r2SCAN predicts that ordered Sn0.5Ge0.5O2 [I41md, #109] (temperature: 600 K) has a cubic forces at classical thermal displacements percent of harmonic of 17, a four phonon percent of heat carrying phonons scattering of 9 and a tunnelling percent of conductivity of 10.
r2SCAN gives PdSO4 [C2/c] (at 600 K) a cubic forces at classical thermal displacements percent of harmonic of 20, a four phonon percent of heat carrying phonons scattering of 39 and a tunnelling percent of conductivity of 14.
r2SCAN gives MgTiN2 [Pnma, #62] (temperature: 300 K) a cubic forces at classical thermal displacements percent of harmonic of 13, a four phonon percent of heat carrying phonons scattering of 10 and a tunnelling percent of conductivity of 3.
r2SCAN+rVV10 gives MnP2S6 [C2, #5] (temperature: 300 K) a cubic forces at classical thermal displacements percent of harmonic of 16, a four phonon percent of heat carrying phonons scattering of 6 and a tunnelling percent of conductivity of 1.
r2SCAN predicts that BiCuO3 [P21/c, #14] (temperature: 600 K) has a cubic forces at classical thermal displacements percent of harmonic of 22, a four phonon percent of heat carrying phonons scattering of 14 and a tunnelling percent of conductivity of 21.
r2SCAN gives FeCo3 [Fm-3m] (at 300 K) a cubic forces at classical thermal displacements percent of harmonic of 14, a four phonon percent of heat carrying phonons scattering of 20 and a tunnelling percent of conductivity of 1.
r2SCAN predicts that V3Sn [Pm-3n, #223] (temperature: 600 K) has a cubic forces at classical thermal displacements percent of harmonic of 20, a four phonon percent of heat carrying phonons scattering of 7 and a tunnelling percent of conductivity of 4.
r2SCAN+rVV10 gives PtTe2F [C2/m] (at 600 K) a cubic forces at classical thermal displacements percent of harmonic of 25, a four phonon percent of heat carrying phonons scattering of 14 and a tunnelling percent of conductivity of 7.
r2SCAN+U gives Co2TeO6 [P42/mnm, #136] (temperature: 300 K) a cubic forces at classical thermal displacements percent of harmonic of 12, a four phonon percent of heat carrying phonons scattering of 8 and a tunnelling percent of conductivity of 1.
r2SCAN gives Pb3O4 [P42/mbc] (at 300 K) a cubic forces at classical thermal displacements percent of harmonic of 18, a four phonon percent of heat carrying phonons scattering of 22 and a tunnelling percent of conductivity of 16.
r2SCAN+rVV10 predicts that Sr5CaSe6 [C2/m, #12] (temperature: 300 K) has a cubic forces at classical thermal displacements percent of harmonic of 18 and a four phonon percent of heat carrying phonons scattering of 12.
r2SCAN gives Lu2ZnO4 [C2/m, #12] (temperature: 300 K) a cubic forces at classical thermal displacements percent of harmonic of 15, a four phonon percent of heat carrying phonons scattering of 22 and a tunnelling percent of conductivity of 13.
r2SCAN gives SmPS4 [I41/acd, #142] (temperature: 600 K) a cubic forces at classical thermal displacements percent of harmonic of 23, a four phonon percent of heat carrying phonons scattering of 11 and a tunnelling percent of conductivity of 26.
r2SCAN+rVV10 gives CuPt-ordered InGaAs2 [R3m] (at 300 K) a cubic forces at classical thermal displacements percent of harmonic of 17, a four phonon percent of heat carrying phonons scattering of 13 and a tunnelling percent of conductivity of 0.00.
r2SCAN+U predicts that NiCrF6 [R-3] (at 300 K) has a cubic forces at classical thermal displacements percent of harmonic of 18, a four phonon percent of heat carrying phonons scattering of 10 and a tunnelling percent of conductivity of 4.
r2SCAN predicts that Mg3PdO2(BO3)2 [C2/m, #12] (temperature: 300 K) has a cubic forces at classical thermal displacements percent of harmonic of 13, a four phonon percent of heat carrying phonons scattering of 5 and a tunnelling percent of conductivity of 1.